Simulation summary

Crystal  Method  Volume of the conventional unit cell [Å³]  Number of atoms in the cell  Volume per atom [Å³]
Ruddlesden-Popper distrontium iridium tetroxide  r2SCAN  777.3  56  13.88